Formula	Symmetry	Case	Functional	Remark	Result
A-site-ordered perovskite YCr4Cu3O12	-	W incorporated on the Cr sublattice, 1 in every 8 substituted	r²SCAN	doubtful	density of states within about 0.4 eV of the Fermi level 0.234 states/eV per atom; spin polarisation near the Fermi level 87.78 %; net spin moment of the cell 12 μB; largest spin moment on one atom 2.298 μB
Ca3FeNb2O9	P-3m1	-	vdW-DF	-	density of states within about 0.4 eV of the Fermi level 0.159 states/eV per atom; spin polarisation near the Fermi level -92.88 %; largest spin moment on one atom 3.704 μB
Co2NiMgC	P4/mmm	-	GGA-PBEsol	-	density of states within about 0.4 eV of the Fermi level 0.814 states/eV per atom; highest zone-centre vibration of the computed cell 775.4 cm⁻¹; energy of mixing from Co3MgC and Ni3MgC in the Pm-3m structure -10.02 meV/atom
W5Si3	I4/mcm	(110) in-plane biaxial strain of -0.8%	r2SCAN+SOC	-	density of states within about 0.4 eV of the Fermi level 0.522 states/eV per atom
Ni2B	I4/mcm	Be incorporated on the Ni sublattice, 1 in every 16 substituted	OFR2	-	density of states within about 0.4 eV of the Fermi level 0.586 states/eV per atom
Ta4HfB6	P2/m	-	GGA-PBEsol	-	density of states within about 0.4 eV of the Fermi level 0.181 states/eV per atom
MnNi5AlGa	Fmm2	-	GGA-PBEsol	-	density of states within about 0.4 eV of the Fermi level 0.761 states/eV per atom; spin polarisation near the Fermi level 9.35 %; largest spin moment on one atom 3.267 μB; energy of mixing from MnNi5Ga2 and MnNi5Al2 in the I4/mmm structure -5.280 meV/atom
Rh5PtAl6	Cmmm	-	vdW-DF-C09	-	density of states within about 0.4 eV of the Fermi level 0.318 states/eV per atom